Calculated properties

| Crystal | Symmetry | Case | Method | Remark | Surface formation energy [J m-2] |
|---|---|---|---|---|---|
| InCu$_2$LaGe | P4/nmm | (100) slab, slab thickness = 8.5 Å | PET-OMAD-S (machine-learned potential) | - | 1.07 |
| OsTaSb | F-43m | (110) slab, slab thickness = 6.5 Å | DFT (r2SCAN) | - | 2.14 |
| Nb$_4$Sr$_5$O$_{15}$ | P-3c1 | (0001) slab | r2SCAN+rVV10 | - | 0.97 |
| CuCo | P3m1 | (0001) slab | DFT (r2SCAN) | - | 1.55 |
| double perovskite strontium copper tellurate | - | (101) slab | DFT (r2SCAN) | - | 1.05 |
| CoLaGe$_3$ | I4mm | (101) slab, spin-paired calculation | DFT (r2SCAN) | - | 1.21 |
| Sr3Ga2O6 | Cmc21 | (510) surface | DFT (r2SCAN) | - | 1.02 |
| GaNi$_2$Sc$_3$ | P4/mmm | (110) slab, slab thickness = 9.0 Å | BEEF-vdW | doubtful: it includes the strain energy of another functional's geometry | 1.31 |
| ordered Hg$_{0.25}$Zn$_{0.75}$S | Pmn2$_1$ | (120) slab | DFT (r2SCAN) | - | 0.39 |
| Au$_5$Rb | P6/mmm | (11-21) slab, top layer half a layer of Au, then RbAu$_4$ | DFT (r2SCAN) | - | 0.67 |
| ordered K$_{1.5}$Na$_{0.5}$BeF$_4$ | P-3m1 | (10-10) slab | DFT (r2SCAN) | - | 0.45 |
| TaOI$_2$Br | Cm | (40-1) slab | r2SCAN+rVV10 | - | 0.14 |
| barium hexafluorosilicate (BaSiF$_6$) | R-3m | (11-20) slab, slab thickness = 10.8 Å | DFT (r2SCAN) | - | 0.34 |
| ZrCuSiAs-type ZnLaAsO | - | (103) slab | DFT (r2SCAN) | may be polar | 0.88 |
| Zn$_2$PtBa$_2$ | C2/m | (100) slab, top layer Ba, then Zn, Pt and Zn | DFT (r2SCAN) | - | 0.63 |
| Ru$_4$Co$_3$AgO$_{12}$ | Im-3 | (301) slab | DFT (r2SCAN) | - | 1.54 |
| AgNaN$_2$O$_4$ | Fdd2 | (010) slab, slab thickness = 8.3 Å | CHGNet 0.3.0 (machine-learned potential) | - | 0.19 |
| MoB$_2$S$_4$ | P-6 | (10-12) slab | r2SCAN+rVV10 | may be polar | 1.14 |
| Au$_3$PtH$_2$ | Cmcm | (010) slab | r2SCAN+D4 | - | 0.21 |
| Cu$_3$PtCo$_3$ | R3m | (11-20) slab, slab thickness = 6.4 Å | vdW-DF2 | doubtful: it includes the strain energy of another functional's geometry | 1.20 |
| CuY$_5$Te$_4$ | I4/m | (110) slab, slab thickness = 13.4 Å | DFT-PBEsol | - | 0.65 |
| Zr$_2$Tb$_4$N$_5$ | P3m1 | (01-12) slab | DFT (r2SCAN) | - | 1.53 |
| AlPtCa | Pnma | (001) slab, top layer Ca, then Pt | DFT (r2SCAN) | - | 1.17 |
| Na2SrO2 | P-3m1 | (11-20) surface, 9.4 Å film | DFT (LDA) | doubtful: it includes the strain energy of another functional's geometry | 1.09 |
| PdRh$_2$ | P-3m1 | (0001) slab, slab thickness = 19.8 Å | MACE-MPA-0 (machine-learned potential) | - | 2.08 |
| Pd4Sb | R-3m | (20-25) surface | DFT (r2SCAN) | - | 1.15 |
| Sn$_5$Se$_7$ | C2/m | (001) slab | DFT-PBEsol | - | 0.15 |
| ReNaO$_3$ | Pm-3m | (310) slab | DFT-PBEsol | - | 1.15 |
| Ag$_3$YTe$_3$ | R-3 | (2-1-16) slab | DFT (r2SCAN) | - | 0.34 |
| HgCdTe2 | R3m | (01-15) surface | r2SCAN+rVV10 | may be polar | 0.39 |
| ordered In$_{0.5}$Al$_{0.5}$As$_{0.25}$Sb$_{0.75}$ | P1 | (010) slab, slab thickness = 11.0 Å | optPBE-vdW | doubtful: it includes the strain energy of another functional's geometry | 0.53 |
| Ga$_4$Sr$_3$O$_9$ | P-1 | (001) slab, top layer GaO, then O | DFT (r2SCAN) | - | 0.94 |